First-principles data

trigonal SSe3TiZr (space group P3m1, trigonal) was studied in DFT-r2SCAN (remark: doubtful: the gap is so narrow that the bands may be crossed or inverted), where its computed smallest direct gap equals 0.367 eV.

Within DFT-r2SCAN, a (001) slab of orthorhombic CoPSe (cobalt phosphoselenide) (space group Pbca, orthorhombic) (film 11.1 angstroms in thickness) is found to have a computed smallest direct gap of 0.795 eV.

Within DFT-HSE06, double perovskite Ba2O6SbY is found to have a computed smallest direct gap of 5.755 eV and a median energy of the optical transitions of 11.14 eV.

Measurements on unstrained ZnSnAs2 (chalcopyrite, I-42d) find a band gap of 0.73 eV (300 K). Within M08-SO, chalcopyrite zinc tin arsenide (space group I-42d, tetragonal) (-2.4% uniaxial deformation along [001], cell otherwise fixed) is found to have a computed smallest direct gap of 2.015 eV.

Within optB88-vdW, hexagonal Cl2HgNO3Rb (space group P63/mmc, hexagonal) (keeping the CsHgNO3Cl2 lattice) is found to have a computed smallest direct gap of 2.997 eV.

Within GW (G0W0 from HSE06), monoclinic As2Ba4NPZn2 (space group Pm, monoclinic) ((001)-plane biaxial strain: -1%) is found to have a computed smallest direct gap of 1.293 eV.

monoclinic AlGaIn2S4 (space group C2, monoclinic) was studied in B3PW91, where its computed smallest direct gap equals 1.720 eV.

Within DFT-HSE06, monoclinic C6H8Cl2N2Ni (space group P2/c, monoclinic) (at 4.5 GPa) is found to have a computed smallest direct gap of 3.633 eV.